r2SCAN+rVV10 shifted to the HSE06 gap run on monoclinic BiKP2S7 in P21/c, No. 14 finished: refractive index extrapolated to infinite wavelength = 2.47, ε∞ = 6.10, real part of the complex refractive index at 589 nm = 2.64, optical anisotropy Δn in the long-wavelength limit = 0.120, birefringence value (Δn) at λ = 589 nm = 0.169, Abbe value = 11
r2SCAN+rVV10 shifted to the HSE06 gap run on monoclinic OsTlOCl4 in C2/m, No. 12 finished: refractive index extrapolated to infinite wavelength = 3.16, ε∞ = 9.98, real part of the complex refractive index at 589 nm = 3.90, optical anisotropy Δn in the long-wavelength limit = 1.294, birefringence value (Δn) at λ = 589 nm = 3.653, photon energy hν at the 1 per micron onset of direct absorption = 1.09 eV
r2SCAN+U+rVV10 shifted to the HSE06 gap run on hexagonal NaNi4(CO3)3(OH)3·3H2O in P63, No. 173 finished: refractive index extrapolated to infinite wavelength = 1.67, ε∞ = 2.79, real part of the complex refractive index at 589 nm = 1.69, optical anisotropy Δn in the long-wavelength limit = 0.030, birefringence value (Δn) at λ = 589 nm = 0.033, Abbe value = 50; vs expt.: refractive index = 1.69 (kambaldaite, at 589 nm, along c)
r2SCAN shifted to the HSE06 gap run on hexagonal LuHPo in P-6m2, No. 187 finished: refractive index extrapolated to infinite wavelength = 3.24, ε∞ = 10.5, real part of the complex refractive index at 589 nm = 3.71, optical anisotropy Δn in the long-wavelength limit = 0.217, birefringence value (Δn) at λ = 589 nm = 0.236, photon energy hν at the 1 per micron onset of direct absorption = 2.26 eV
r2SCAN+rVV10 shifted to the HSE06 gap run on monoclinic SnIn2Na2Se6 in C2/m, No. 12 finished: refractive index extrapolated to infinite wavelength = 2.62, ε∞ = 6.87, real part of the complex refractive index at 589 nm = 2.95, optical anisotropy Δn in the long-wavelength limit = 0.194, birefringence value (Δn) at λ = 589 nm = 0.383, photon energy hν at the 1 per micron onset of direct absorption = 2.11 eV
r2SCAN+U shifted to the HSE06 gap run on Mn3W(PO4)6 in R3 finished: refractive index extrapolated to infinite wavelength = 1.99, ε∞ = 3.95, real part of the complex refractive index at 589 nm = 2.09, optical anisotropy Δn in the long-wavelength limit = 0.010, birefringence value (Δn) at λ = 589 nm = 0.012, Abbe value = 11
r2SCAN shifted to the HSE06 gap run on monoclinic GaSbO3 in Cc, No. 9 finished: refractive index extrapolated to infinite wavelength = 2.00, ε∞ = 4.00, real part of the complex refractive index at 589 nm = 2.06, optical anisotropy Δn in the long-wavelength limit = 0.074, birefringence value (Δn) at λ = 589 nm = 0.082, Abbe value = 24
r2SCAN+rVV10 shifted to the HSE06 gap run on monoclinic ordered Cs1.5K0.5AuSb in Pm, No. 6 finished: refractive index extrapolated to infinite wavelength = 2.69, ε∞ = 7.22, real part of the complex refractive index at 589 nm = 3.55, optical anisotropy Δn in the long-wavelength limit = 0.494, birefringence value (Δn) at λ = 589 nm = 1.431, photon energy hν at the 1 per micron onset of direct absorption = 1.64 eV
r2SCAN+rVV10 shifted to the HSE06 gap run on C2H6MnO6P2 in P-1 finished: refractive index extrapolated to infinite wavelength = 1.63, ε∞ = 2.65, real part of the complex refractive index at 589 nm = 1.64, optical anisotropy Δn in the long-wavelength limit = 0.045, birefringence value (Δn) at λ = 589 nm = 0.046, Abbe value = 75
r2SCAN+rVV10 shifted to the HSE06 gap run on monoclinic TcTlBr6 in C2/m, No. 12 finished: refractive index extrapolated to infinite wavelength = 3.80, ε∞ = 14.5, real part of the complex refractive index at 589 nm = 2.24, optical anisotropy Δn in the long-wavelength limit = 2.915, birefringence value (Δn) at λ = 589 nm = 2.451, photon energy hν at the 1 per micron onset of direct absorption = 0.62 eV
r2SCAN+rVV10 shifted to the HSE06 gap run on monoclinic C7H10N2O6 in C2/c, No. 15 finished: refractive index extrapolated to infinite wavelength = 1.65, ε∞ = 2.71, real part of the complex refractive index at 589 nm = 1.66, optical anisotropy Δn in the long-wavelength limit = 0.132, birefringence value (Δn) at λ = 589 nm = 0.141, Abbe value = 54
r2SCAN shifted to the HSE06 gap run on CsK3Cd2H8 in P-3m1 finished: refractive index extrapolated to infinite wavelength = 1.68, ε∞ = 2.82, real part of the complex refractive index at 589 nm = 1.73, optical anisotropy Δn in the long-wavelength limit = 0.029, birefringence value (Δn) at λ = 589 nm = 0.039, Abbe value = 18
r2SCAN+U shifted to the HSE06 gap run on triclinic NiPb2LiO6 in P1, No. 1 finished: refractive index extrapolated to infinite wavelength = 2.52, ε∞ = 6.35, real part of the complex refractive index at 589 nm = 2.75, optical anisotropy Δn in the long-wavelength limit = 0.233, birefringence value (Δn) at λ = 589 nm = 0.575, photon energy hν at the 1 per micron onset of direct absorption = 1.73 eV
r2SCAN shifted to the HSE06 gap + SOC run on LiPaTiO5 in C2/c finished: refractive index extrapolated to infinite wavelength = 1.93, ε∞ = 3.72, real part of the complex refractive index at 589 nm = 1.97, optical anisotropy Δn in the long-wavelength limit = 0.083, birefringence value (Δn) at λ = 589 nm = 0.090, Abbe value = 33
r2SCAN+rVV10 shifted to the HSE06 gap run on triclinic C14H40N6O16 in P-1, No. 2 finished: refractive index extrapolated to infinite wavelength = 1.56, ε∞ = 2.42, real part of the complex refractive index at 589 nm = 1.57, optical anisotropy Δn in the long-wavelength limit = 0.132, birefringence value (Δn) at λ = 589 nm = 0.141, Abbe value = 62
r2SCAN+rVV10 shifted to the HSE06 gap run on monoclinic Ac2LaCs3Te6 in C2/m, No. 12 finished: refractive index extrapolated to infinite wavelength = 2.34, ε∞ = 5.47, real part of the complex refractive index at 589 nm = 2.56, optical anisotropy Δn in the long-wavelength limit = 0.095, birefringence value (Δn) at λ = 589 nm = 0.158, photon energy hν at the 1 per micron onset of direct absorption = 2.80 eV
r2SCAN shifted to the HSE06 gap run on orthorhombic CuLuCaSe3 in Cmcm, No. 63 finished: refractive index extrapolated to infinite wavelength = 2.62, ε∞ = 6.88, real part of the complex refractive index at 589 nm = 2.83, optical anisotropy Δn in the long-wavelength limit = 0.052, birefringence value (Δn) at λ = 589 nm = 0.068, photon energy hν at the 1 per micron onset of direct absorption = 2.66 eV
r2SCAN shifted to the HSE06 gap run on orthorhombic CrAlMgS4 in Imma, No. 74 finished: refractive index extrapolated to infinite wavelength = 2.49, ε∞ = 6.19, real part of the complex refractive index at 589 nm = 2.69, optical anisotropy Δn in the long-wavelength limit = 0.036, birefringence value (Δn) at λ = 589 nm = 0.020, photon energy hν at the 1 per micron onset of direct absorption = 2.60 eV
r2SCAN+rVV10 shifted to the HSE06 gap run on triclinic C15H15F2NO3 in P-1, No. 2 finished: refractive index extrapolated to infinite wavelength = 1.70, ε∞ = 2.90, real part of the complex refractive index at 589 nm = 1.74, optical anisotropy Δn in the long-wavelength limit = 0.342, birefringence value (Δn) at λ = 589 nm = 0.391, Abbe value = 25
r2SCAN+rVV10 shifted to the HSE06 gap run on monoclinic ScBeRbSe3 in P21/m, No. 11 finished: refractive index extrapolated to infinite wavelength = 2.30, ε∞ = 5.28, real part of the complex refractive index at 589 nm = 2.46, optical anisotropy Δn in the long-wavelength limit = 0.168, birefringence value (Δn) at λ = 589 nm = 0.260, photon energy hν at the 1 per micron onset of direct absorption = 2.95 eV
r2SCAN shifted to the HSE06 gap run on triclinic TiAlCa2Si2O9F in P1, No. 1 finished: refractive index extrapolated to infinite wavelength = 1.76, ε∞ = 3.11, real part of the complex refractive index at 589 nm = 1.79, optical anisotropy Δn in the long-wavelength limit = 0.036, birefringence value (Δn) at λ = 589 nm = 0.040, Abbe value = 45
r2SCAN+U shifted to the HSE06 gap run on triclinic Zn3Cr4P6O24 in P-1, No. 2 finished: refractive index extrapolated to infinite wavelength = 1.79, ε∞ = 3.19, real part of the complex refractive index at 589 nm = 1.81, optical anisotropy Δn in the long-wavelength limit = 0.039, birefringence value (Δn) at λ = 589 nm = 0.041, Abbe value = 45
r2SCAN+U+rVV10 shifted to the HSE06 gap run on monoclinic MnCaCsCl6 in C2, No. 5 finished: refractive index extrapolated to infinite wavelength = 1.71, ε∞ = 2.91, real part of the complex refractive index at 589 nm = 1.72, optical anisotropy Δn in the long-wavelength limit = 0.145, birefringence value (Δn) at λ = 589 nm = 0.233, photon energy hν at the 1 per micron onset of direct absorption = 2.02 eV
r2SCAN+rVV10 shifted to the HSE06 gap run on tetragonal Al2AuAgTe4 in I-42m, No. 121 finished: refractive index extrapolated to infinite wavelength = 2.92, ε∞ = 8.51, real part of the complex refractive index at 589 nm = 3.36, optical anisotropy Δn in the long-wavelength limit = 0.095, birefringence value (Δn) at λ = 589 nm = 0.212, photon energy hν at the 1 per micron onset of direct absorption = 1.24 eV